Calculated properties

Cr1 Ge2 Se3 in Immm by PBEsol -> volume of the unit cell 242.3 Å³, number of atoms in the cell 12, volume per atom 20.19 Å³
MgCdNp2O8 in Cmmm by r2SCAN+U -> volume of the unit cell 316.3 Å³, number of formula units Z 2, volume per atom 13.18 Å³
Hf1 Pt1 Si1 in F4̄3m by PBE -> unit cell volume 226.6 Å³, number of formula units Z 4, volume per atom 18.88 Å³
Ca2Cu2PAs in P-6m2 by mBEEF -> cell volume V 116.9 Å³, number of formula units Z 1
In3Ga4SbAs6 in Cm by PET-OMat-S (machine-learned potential) -> unit cell volume (Z = 2) 757.9 Å³
HgCo5F12 in Cmmm by PBE+U -> conventional cell volume 465.8 Å³, number of formula units Z 2
Be4 Mg1 Te5 in P2₁ by HSEsol -> unit cell volume 476.6 Å³, number of atoms in the cell 20
LiPtGa in P63/mmc by PBEsol -> volume of the conventional unit cell 86.03 Å³, number of formula units Z 2, volume per atom 14.34 Å³